Computed values

Task: estimate the linear response in r2SCAN result for orthorhombic AlNb4C2 in Cmcm, orthorhombic.
Answer: electron-phonon coupling λ 0.45

Q: What does DFT (r2SCAN) give for C on Si's site next to interstitial Na in diamond cubic Si in Fd-3m (remark: the host may rearrange around C_Si–Na_i(0); the host may rearrange around C_Si–Na_i(-1))?
A: The metastable transition level above valence band (0/-1) is 0.51 eV.